* RbCuZnS2 (Cmme): hybrid DFT (HSE06) unit cell volume (Z = 4) 480.1 Å³
* PbSi4CGe4 (R3m): PET-MAD-S 1.6 (machine-learned potential) unit cell volume (hexagonal axes, 30 atoms) 622.6 Å³
* RhNiP (P4/nmm): BEEF-vdW cell volume (Z = 2) 73.19 Å³, volume per atom 12.20 Å³
* SbOBr (P4/nmm): r2SCAN+D3(BJ) unit cell volume (Z = 2) 118.4 Å³
* diamond cubic Sn: hybrid DFT (HSE06) volume of the conventional unit cell (8 atoms) 281.8 Å³
* InAlBN3 (P3m1): DFT (PBE) unit cell volume 129.4 Å³, number of formula units Z 2, volume per atom 10.78 Å³
* ZrTaIr6B2 (Fm-3m): DFT (r2SCAN) volume of the conventional unit cell (Z = 4) 562.8 Å³
* MgCdSe2 (Cm): SOGGA cell volume V (24 atoms) 646.2 Å³
* Li2BaGe (Pmmn): DFT (PBE) unit-cell volume (8 atoms) 202.4 Å³
* PtPdGe2 (Pmn2_1): DFT-LDA volume of the unit cell 126.4 Å³, number of formula units Z 2
* Th6IrS4 (Cmcm): DFT (r2SCAN) volume of the unit cell (Z = 4) 1114 Å³, volume per atom 25.32 Å³
* PtCuZn2 (Fm-3m): r2SCAN+rVV10 unit cell volume (16 atoms) 212.6 Å³, volume per atom 13.29 Å³